Simulation summary

Q: What does r2SCAN meta-GGA give for tetragonal TiMo5Ga2 (P-4m2, No. 115)?
A: The mean Bader basin volume (Ti) is 9.9 Å³, the mean Bader basin volume (Mo) is 16.4 Å³ and the mean Bader basin volume (Ga) is 14.6 Å³.

Q: What does r2SCAN + SOC give for orthorhombic CaYCuSe2S (Cmcm, No. 63)?
A: The undoped Seebeck coefficient with scattering by density of states (600 K) is -715 μV/K and the undoped Seebeck coefficient with scattering by density of states (900 K) is -598 μV/K.

Q: What does r2SCAN meta-GGA give for the Mössbauer signal from 99Ru nuclei in cubic VRuIrAl (F-43m, No. 216)?
A: The isomer shift against Ru metal (Ru) is -0.30 mm/s and the quadrupole coupling (Ru) is 0.00 mm/s.

Task: estimate the r2SCAN + SOC result for spinel mercury chromium sulfide.
Answer: spin magnetisation 0.51 T
Experimentally, HgCr2S4 (Fd-3m) has a saturation moment per atom of 0.764 μB (spinel).

Q: What does r2SCAN+rVV10 shifted to the HSE06 gap give for BaBiCuTe3 (P21/m)?
A: The refractive index at 589 nm (at 26° from a) is 3.77, the refractive index at 589 nm (along b) is 4.12 and the refractive index at 589 nm (at 39° from c) is 4.46.

Q: What does SCAN give for tetragonal Hf5RhIr4 (P4/mmm, No. 123)?
A: The calculated band gap is 0.00 eV.

Task: estimate the r2SCAN meta-GGA result for trigonal ordered Hf0.5Zr1.5C (P-3m1, No. 164).
Answer: volume 17.1 Å³/atom

Task: estimate the DFT-LDA result for a V_N (q = 0) center (next to 3 Nb and 3 Ti) in rhombohedral TiNb3C2N2 (R3m, No. 160) (simulation box of 32 atoms).
Answer: density of states within about 0.4 eV of the Fermi level 0.349 states/eV per atom